DFT results

La2Ni3RuSb4 (P-4m2) by r²SCAN → average atomic basin volume of lanthanum from Bader analysis 22.1 Å^3, average atomic basin volume of nickel from Bader analysis 15.3 Å^3, average atomic basin volume of ruthenium from Bader analysis 20.7 Å^3, average atomic basin volume of antimony from Bader analysis 23.9 Å^3
Fm-3m Pt(110)/F-43m InSb(110) junction by r2SCAN+rVV10 (remark: this method failed a lab check: work of separation) → interface separation energy 2.77 J/m2
TiTaPd<sub>2</sub> (P4/mmm) by r²SCAN → imaginary part of the interband dielectric function at 3 eV 12, imaginary part of the interband dielectric function at 5 eV 12
ZnAl2S4 (Fd-3m), (111) surface, ending in half a plane of Al over S by r²SCAN → filled surface-state position with respect to the VB maximum 1.61 eV, isotropic part of the surface stress tensor (positive for tension) -3.7 N/m
Na<sub>5</sub>AuSb<sub>2</sub> (R-3m) by r2SCAN+rVV10 shifted to the HSE06 gap → static refractive index n(0) 2.94, high-frequency dielectric constant 8.67, real refractive index (589 nm) 3.68, birefringence in the long-wavelength limit 0.995, birefringence Δn at 589 nm 1.761, E<sub>onset</sub> (direct absorption, α = 1/μm) 1.56 eV
La6Mg5In (Cmmm) by r²SCAN → ratio of absorption cross-section to particle volume for a small sphere suspended in water at wavelengths of 400 to 700 nm 18 μm²/μm³, ratio of absorption cross-section to particle volume for a small sphere suspended in water at wavelengths of 700 to 1350 nm 4.5 μm²/μm³
CrTi<sub>2</sub>Se<sub>6</sub> (C2/m) by r2SCAN+rVV10 → single-crystal elastic constant C11 42.7 GPa, single-crystal elastic constant C12 22.5 GPa, single-crystal elastic constant C13 37.7 GPa, single-crystal elastic constant C22 110 GPa, single-crystal elastic constant C23 21.8 GPa, single-crystal elastic constant C33 60.0 GPa
LuGaO<sub>3</sub> (P6<sub>3</sub>cm) by r²SCAN → single-crystal elastic constant C11 259 GPa, single-crystal elastic constant C12 122 GPa, single-crystal elastic constant C13 147 GPa, single-crystal elastic constant C33 341 GPa, single-crystal elastic constant C44 115 GPa
Cu<sub>8</sub>Ga<sub>3</sub> (C2/m) by r²SCAN → imaginary part of the interband dielectric function at 3 eV 9.6, imaginary part of the interband dielectric function at 5 eV 8.0
La2PdInO6 (P21/c) by r²SCAN → highest spin moment in any atom-centred sphere 0.54 Bohr magnetons, stabilization energy of the best altermagnetic state over the best competing magnetic state -12 meV per magnetic atom
Sr<sub>2</sub>Bi<sub>2</sub>O<sub>5</sub> (P2<sub>1</sub>/m), missing Bi atom, site 2e at 0.62 0.25 0.04, in the growth that favours it most by r2SCAN with HSE06 band edges → defect formation energy at mid-gap 2.64 eV
SrAu<sub>2</sub>Ga<sub>2</sub> (P4/nmm) by PBEsol → mean density of states in a window of roughly ±0.4 eV centred on E<sub>F</sub> 0.440 states/eV per atom
a-Ga–Sn–Zn–O (17.5 at.% Ga, 13.6 at.% Sn, 7.8 at.% Zn and 61.2 at.% O) by r2SCAN+rVV10 (remark: a learned potential made the glass) → specific heat capacity in the harmonic approximation at 500 K 0.515 kJ/(kg K), specific heat capacity in the harmonic approximation at 600 K 0.533 kJ/(kg K)
HfSn<sub>2</sub>S<sub>6</sub> (R-3) by mTASK → conduction-band effective mass 0.52 mₑ
As1 Ba4 Cl2 Sb1 (P2/m) by r2SCAN+rVV10 shifted to the HSE06 gap → static refractive index n(0) 2.47, high-frequency dielectric constant 6.11, real refractive index (589 nm) 2.76, birefringence in the long-wavelength limit 0.016, birefringence Δn at 589 nm 0.228, E<sub>onset</sub> (direct absorption, α = 1/μm) 1.52 eV
CoIr2 (Cm) by r2SCAN with spin–orbit coupling → spin magnetization 0.81 T
TaCrMn<sub>4</sub> (F-43m) by r²SCAN → average volume per atom 14 Å^3/atom
Na<sub>2</sub>PdH<sub>2</sub> (I4/mmm) by r²SCAN → shear modulus of elasticity 20.0 GPa, tensile modulus 49.2 GPa, Poisson's ratio (μ) 0.23, calculated density 3.64 g/cc, bulk modulus of elasticity 30.2 GPa, universal anisotropic index 0.38
CsSbBr<sub>6</sub> (C2/m) by r2SCAN+rVV10 → rate of change of the band gap with pressure -83.4 meV/GPa, calculated dE_g/d ln V 1.03 eV, calculated slope of the minimum direct gap vs. ln(V/V<sub>0</sub>) 0.03 eV, bulk modulus of elasticity 12.4 GPa
NbRhPt<sub>4</sub> (C2/m) by r²SCAN → unscreened Drude plasma energy 4.54 eV, minimum unscreened plasma energy over polarizations 4.43 eV, −ε<sub>1</sub>/ε<sub>2</sub> at 633 nm 0.03, solar absorptivity of the opaque material 33 %, daylight transmittance of a 10 nm film 12 %, energy width ΔE of the hyperbolic window 0.00 eV
Sc<sub>2</sub>S<sub>2</sub>Te (Immm), +1.5% biaxial strain in the (100) plane by PBEsol → energy relative to the unstrained structure 4.138 meV per atom, average in-plane normal stress (+ tensile, − compressive) 1.780 GPa
Ag<sub>5</sub>(AsO<sub>4</sub>)F<sub>2</sub> (Amm2) by HSE06 with spin–orbit coupling → σ<sub>aa</sub>/τ at zero doping and T = 600 K 0.00019 ×10¹⁸ per Ω m s, σ<sub>aa</sub>/τ at zero doping and T = 900 K 0.013 ×10¹⁸ per Ω m s, relaxation-time-normalized electrical conductivity of the undoped crystal parallel to the b axis at 600 K 9.9e-05 ×10¹⁸ per Ω m s, relaxation-time-normalized electrical conductivity of the undoped crystal parallel to the b axis at 900 K 0.0068 ×10¹⁸ per Ω m s, intrinsic c-axis conductivity per unit relaxation time (σ<sub>c</sub>/τ) at T = 600 K 0.00013 ×10¹⁸ per Ω m s, intrinsic c-axis conductivity per unit relaxation time (σ<sub>c</sub>/τ) at T = 900 K 0.0086 ×10¹⁸ per Ω m s
PbGe<sub>6</sub>Si (P3m1) by PBEsol → enthalpy of formation 0.1 eV/atom
Pd<sub>2</sub>Pt<sub>2</sub>Sn (C2/m) by r²SCAN → distance between the nearest palladium and tin atoms 2.76 Å, Pt–Pt nearest-neighbor distance 2.77 Å
Li<sub>14</sub>Mn<sub>2</sub>Se<sub>9</sub> (P-3) by HSE06 → calculated E<sub>g</sub>^dir 3.64 eV
Hf3Nb3Pt2 (Pmm2) by r²SCAN → calculated density 13.67 g/cc, nearest-neighbor distance averaged over all atoms 2.695 Å, unit-cell edge length a 5.214 Å, unit-cell edge length b 5.331 Å, unit-cell parameter c 5.264 Å, avg. NN distance at the Hf site (14 neighbors) 3.062 Å
La<sub>2</sub>FeGaO<sub>6</sub> (R32) by HSE06 → enthalpy of formation -2.8 eV/atom
MnGe<sub>4</sub>Se<sub>5</sub>, thin film exposing the (100) face, about 9 Å thick by HSE06 → calculated band gap E<sub>g</sub> 1.3 eV
HfZrRh (Cmcm) by r²SCAN → interband ε<sub>2</sub> averaged over 800–2500 nm 38
Ra2YbAg5S6 (C2/m) by HSE06 → largest absolute integrated magnetization in any Yb atomic sphere 0.95 Bohr magnetons
K<sub>5</sub>CoO<sub>2</sub>Se (P4/mmm) by r2SCAN+rVV10 → enthalpy of formation -1.3 eV/atom
SnH<sub>4</sub> (C2/c), at 8 GPa by rVV10 → lowest zone-centre optic mode frequency (negative when imaginary) 60.90 cm^-1